Calculated properties

When hexagonal CoB (P-6m2, No. 187) is calculated with PBEsol+DMFT, the electronic heat capacity coefficient γ is 3.002 mJ/(mol K²). When CoB (Pnma) is measured, the Sommerfeld coefficient is 0.66 mJ/(mol K²). We ran PBEsol+DMFT on tetragonal Zr<sub>4</sub>NbC<sub>4</sub> (I4/m, No. 87) and found that its electronic heat capacity coefficient γ is 14.175 mJ/(mol K²).